Computed values

| Crystal | Symmetry | System | Functional | Remark | Result |
|---|---|---|---|---|---|
| Zn2Cu15Ba2 | R-3m | - | r2SCAN meta-GGA | - | cell volume per atom 15.0 Å³/atom |
| Au3Sb | Pnma | - | r2SCAN meta-GGA | - | average Bader volume of Au 20.6 Å3; average Bader volume of Sb 21.4 Å3 |
| SnBiF7 | P21/c | - | r2SCAN meta-GGA | - | Bi-site V_zz -11.9 ×10²¹ V/m²; Bi-site field-gradient asymmetry parameter 0.68; abs(C_Q) for Bi 122 MHz; highest Bi NQR frequency 19.5 MHz; Sn-site V_zz -1.22 ×10²¹ V/m²; Sn-site field-gradient asymmetry parameter 0.59 |
| Ti2NbGaH | P4/mmm | (112) surface | DFT (PBEsol) | - | work function Φ 4.00 eV |
| Pm-3m YbHg(111) on P63/mmc Cr2AlC(0001) | - | - | r2SCAN+rVV10 | - | interfacial work of separation 2.79 J m-2; shortest interatomic distance across the interface 2.75 Å; work function of YbHg minus that of Cr2AlC -0.71 eV |
| MnZrScB6 | Pbam | - | r2SCAN meta-GGA | - | ΔE_f -0.80 eV per atom |
| Cu2GeO3 | Imm2 | holes | HSE06 + spin-orbit coupling | - | Seebeck coefficient at 600 K and a carrier concentration of 1e+18 cm⁻³ 768 μV K⁻¹; Seebeck coefficient at 600 K and a carrier concentration of 1e+19 cm⁻³ 570 μV K⁻¹; Seebeck coefficient at 600 K and a carrier concentration of 1e+20 cm⁻³ 373 μV K⁻¹; Seebeck coefficient at 600 K and a carrier concentration of 1e+21 cm⁻³ 193 μV K⁻¹ |
| NbMnTe5 | P21/m | - | r2SCAN+rVV10 | - | ⟨q_Bader⟩(Mn) 0.90 e; ⟨q_Bader⟩(Nb) 1.28 e; ⟨q_Bader⟩(Te) -0.44 e |
| ZnMg2LaP3 | P63/mmc | T = 300 K | r2SCAN meta-GGA | - | κ_ph ∥ a 10 W/m-K; κ_lat (b axis) 10 W/m-K; κ_L,c 4.3 W/m-K |
| NaBaGaSe3 | Pnma | - | r2SCAN+rVV10 | - | Ba-site V_zz -5.80 ×10²¹ V/m²; Ba-site field-gradient asymmetry parameter 0.85; abs(C_Q) for Ba 33.1 MHz; highest Ba NQR frequency 18.4 MHz |
| MnBaS3 | Pnma | - | r2SCAN meta-GGA | - | highest spin moment in any atom-centred sphere 2.92 μB; energy of the lowest competing magnetic order relative to the lowest altermagnetic order -4.7 meV per magnetic atom |
| diarsenic triselenide | C2/m | Br at the Se position, 4i site at (0.47, 0, 0.71) | r2SCAN+rVV10 with HSE06 band edges | - | charge-state transition level (−/+) referenced to the VBM 0.79 eV; charge-state transition level (−/+) under the CBM 0.27 eV |
| CaTlK2Br5 | Cmc21 | - | r2SCAN+rVV10 | - | average Bader volume of K 22.6 Å3; average Bader volume of Tl 34.7 Å3; average Bader volume of Ca 13.9 Å3; average Bader volume of Br 42.8 Å3 |
| Mo2TaSiC4 | P3m1 | - | DFT (PBEsol) | - | cell volume per atom 12.1 Å³/atom |
| CuAl(11-2) (C2/m)/NbAs(001) (I41md) interface | - | - | r2SCAN+rVV10 | - | shortest interatomic distance across the interface 2.46 Å |
| theta-aluminum(III) oxide | - | Hf at the Al position paired with Hf at the Al position | HSE06 hybrid DFT | the host may rearrange around Hf_Al–Hf_Al(-1) | net magnetic moment of the defect with charge -1 1 μB |
| Hf5MoZn4 | P4/mmm | - | r2SCAN meta-GGA | - | reflectivity (450 nm) 50 %; reflectivity (550 nm) 52 %; reflectivity (633 nm) 53 %; reflectivity (650 nm) 53 % |
| U3NaO8 | P-62m | - | HSE06 hybrid DFT | - | highest U on-site moment magnitude within atom-centered spheres 0.88 μB |
| In5AgTe8 (0 0 1) | P-42m | - | r2SCAN meta-GGA | - | E_surf 0.17 J m-2 |
| germanium disulphide | I-42d | Co at the Ge position, optimal growth conditions for forming the defect | r2SCAN with HSE06 band edges | - | formation energy in the +2 charge state with the Fermi level at the valence band maximum 1.38 eV; formation energy in the +1 charge state with the Fermi level at the valence band maximum 1.25 eV; formation energy in the 0 charge state with the Fermi level at the valence band maximum 1.78 eV; formation energy in the -1 charge state with the Fermi level at the valence band maximum 3.12 eV; formation energy in the -2 charge state with the Fermi level at the valence band maximum 5.54 eV; formation energy in the -3 charge state with the Fermi level at the valence band maximum 8.93 eV |
| calcite lutetium orthoborate | R-3c | - | HSE06 hybrid DFT | - | calculated minimum vertical gap between the valence and conduction bands 7.30 eV |
| Cr2KRb3Cl9 | P-3m1 | - | r2SCAN+U+rVV10 | - | conduction-band effective mass 1.60 m0 |
| ordered Mg0.125Cd0.875O | P3m1 | N at the O position, Wyckoff site 1b, x = 1/3, y = 2/3, z = 0.89 | HSE06 hybrid DFT | - | charge-state transition level (0/+) referenced to the VBM 0.50 eV; charge-state transition level (0/+) under the CBM 0.96 eV |
| Tc2CdBa3O9 | P-3m1 | - | r2SCAN meta-GGA | - | conduction-band density-of-states effective mass 5.2 m0; conduction band effective density of states N_c at 300 K 3e+20 cm⁻³; energy of the next same-spin conduction band above the lowest conduction band 0.01 eV; effective mass of holes 3.6 m0; m_h* (DOS) 8.2 m0; effective density of states at the valence band edge at 300 K 5.9e+20 cm⁻³ |